Computed values

Task: estimate the r²SCAN+U result for Ba2 In1 Mo1 O6 (space group R-3m, rhombohedral).
Answer: average volume of barium atoms by Bader partitioning 23.3 Å3, average volume of indium atoms by Bader partitioning 11.1 Å3, average volume of molybdenum atoms by Bader partitioning 9.0 Å3 and average volume of oxygen atoms by Bader partitioning 13.7 Å3

Task: estimate the DFT-PBEsol result for Mg1 Mo3 N4 (space group P6_3mc, hexagonal).
Answer: mass density 7.70 g/cc, energy above the convex hull of competing phases 228 meV per atom and density of states at the Fermi energy 0.37 per eV per atom

Q: What does MACE-MPA-0 (machine-learned potential) give for FeCo3Pd (space group Imm2) (remark: without LO-TO splitting)?
A: The ω_max(Γ) is 212 cm^-1.

Q: What does DFT-r2SCAN give for Hf2V4Ga3N3 (space group C2/c)?
A: The net magnetic moment μ is 0.00 Bohr magnetons per atom.

Task: estimate the DFT-r2SCAN result for Ag6 F5 S1 (space group C2/m, monoclinic).
Answer: plasma frequency ω_p 1.64 eV, √⟨v_F²⟩ 1.62 ×10⁵ m/s, ρλ 31.7 ×10⁻¹⁶ Ω m², minimum plasma frequency 0.84 eV, maximum Drude plasma frequency 1.99 eV and ρ × λ (best axis) 22.3 ×10⁻¹⁶ Ω m²

Task: estimate the r²SCAN+rVV10 with HSE06 band edges result for ScAs(100) [Fm-3m] on ZrGeTe4(010) [Cmc2_1] (remark: this method failed a lab check: a barrier's change between two metals on one substrate).
Answer: n-SBH 0.14 eV and p-SBH 0.49 eV

Task: estimate the DFT-r2SCAN result for Ca2 Ga1 N1 Sn1 (space group P2_1/m, monoclinic).
Answer: interband transition threshold 1.09 eV, solar absorptivity of the opaque material 61 %, visible light transmission (VLT) through a 10 nm film 37 %, hyperbolic bandwidth 0.04 eV and interband ε_2 averaged over 800–2500 nm 4.7

Task: estimate the DFT-HSE06 result for Br6 Fr2 Pu1 (space group Fm-3m, cubic).
Answer: calculated smallest direct gap 2.41 eV

Task: estimate the r²SCAN+U result for Mn4 O7 Si1 (space group P6_3, hexagonal).
Answer: 1D u_rms(Mn) at 298 K 0.077 Å, 1D u_rms(Si) at 298 K 0.069 Å and 1D u_rms(O) at 298 K 0.083 Å

Q: What does DFT-r2SCAN give for ordered W0.8Mo0.2Cr (space group P4/mmm, tetragonal)?
A: The net magnetic moment μ is 0.04 Bohr magnetons per atom.

Task: estimate the v2-sregTM result for the (10-10) surface of D019 Ti3In (space group P63/mmc) (5.1 Å film).
Answer: workfunction 4.00 eV

Task: estimate the DFT-HSE06 result for Ga-site Sn next to Zn-site Al in IGZO (space group P2/m, monoclinic) (ordered alloy) (remark: shallow levels aren't counted).
Answer: stable charge state for all Fermi levels in the gap 2 e

Q: What does DFT-r2SCAN give for Eu1 K1 Na1 O5 Ta1 (space group P4/nmm, tetragonal) (temperature: 300 K)?
A: The median mean free path of heat carriers is 35 nm, the median velocity of the phonons responsible for heat conduction is 2.3 km/s and the thermal-conductivity-weighted median phonon lifetime is 13 ps.

Q: What does HISS+SOC give for Ag1 La1 S1 Se2 Sr1 (space group Cmcm, orthorhombic)?
A: The calculated direct gap E_g,dir is 3.024 eV.

Q: What does DFT-r2SCAN give for RuWO4 (space group P-421m)?
A: The volume is 11.0 Å3/atom.

Task: estimate the r²SCAN+rVV10 result for As1 La4 Se1 Te2 (space group P2/m, monoclinic).
Answer: Fermi-level DOS projected onto Se 4p orbitals (per eV per Se atom) 0.042